Simulation summary

Task: estimate the BEEF-vdW result for rhombohedral Au₃Sr (space group R-3m, no. 166).
Answer: cell volume (hexagonal axes) 304.4 Å³ and number of formula units Z 3